First-principles data

* HfScAg8 [P4/m]: MACE-MPA-0 (machine-learned potential) bulk modulus 96 GPa
* Ca9Nb2O9 [I4/mmm]: DFT-r2SCAN bulk modulus 119 GPa
* Li6OsN4 [P42/nmc]: DFT-r2SCAN bulk modulus 88 GPa
* La2PdZn5 [Cmcm]: DFT-r2SCAN bulk modulus 74 GPa
* C4H6CoO6 [P21/c]: r2SCAN+U+rVV10 bulk modulus 14 GPa
* (UO2)2(C2O4)(OH)2·2H2O [P-1]: r2SCAN+rVV10 bulk modulus 32 GPa
* Cs2Rb2AuBr2Cl [P2/m]: PET-OMat-S (machine-learned potential) bulk modulus 10 GPa
* PbThI6 [P-31c]: r2SCAN+rVV10 bulk modulus 18 GPa